Computed values

Crystal	Space group	Functional	Result
Ir₂B₃	P6₃/mmc, no. 194	PET-OMat-S (machine-learned potential)	unit cell volume (10 atoms) 101.3 Å³
α-gallium nitride	-	HSE06 hybrid DFT	volume of the conventional unit cell (4 atoms) 45.50 Å³